Computed values

magnesium fluosilicate (MgSiF6) [R$\bar{3}$]
functional: a learned potential, harmonic, at constant volume, without any electrons' part, on a structure that the potential relaxed and DFT didn't
harmonic phonon heat capacity at 298 K calculated with a machine-learned potential: 144.0 J/(mol K)